* Hf$_3$O$_3$N$_2$ in Cm, monoclinic: DFT-r2SCAN electron effective mass for density of states calculations 2.5 m0, N$_c$ at room temperature 9.7e+19 cm⁻³, CB1–CB2 separation 0.16 eV, hole effective mass 1.7 m0, valence-band density-of-states effective mass 5.5 m0, effective density of states for holes at room temperature 3.2e+20 cm⁻³
* SrFe(CO$_3$)$_2$ in P$\bar{1}$, triclinic: r2SCAN+U electron effective mass for density of states calculations 3.3 m0, N$_c$ at room temperature 1.5e+20 cm⁻³, E(next same-spin CB) − E(lowest CB) 0.22 eV, valence-band density-of-states effective mass 26 m0, effective density of states for holes at room temperature 3.3e+21 cm⁻³, energy separation to the next valence band of the same spin 1.17 eV
* Fe$_3$O$_2$(BO$_3$) ludwigite in Pnma, orthorhombic: r2SCAN+U electron effective mass for density of states calculations 11 m0, N$_c$ at room temperature 9.4e+20 cm⁻³, E(next same-spin CB) − E(lowest CB) 0.00 eV, hole effective mass 5.6 m0, valence-band density-of-states effective mass 9.4 m0, effective density of states for holes at room temperature 7.2e+20 cm⁻³
* InGaTe$_3$ in P2$_1$/c, monoclinic: r2SCAN+rVV10 electron effective mass for density of states calculations 0.76 m0, N$_c$ at room temperature 1.7e+19 cm⁻³, CB1–CB2 separation 0.48 eV, hole effective mass 0.72 m0, valence-band density-of-states effective mass 1.5 m0, effective density of states for holes at room temperature 4.8e+19 cm⁻³